Calculated properties

With r²SCAN, we obtain for Sc₂MgIn₅ (space group Pbam) an average Sc Bader charge of 1.34 e, an average Mg Bader charge of 1.44 e and an average In Bader charge of -0.83 e.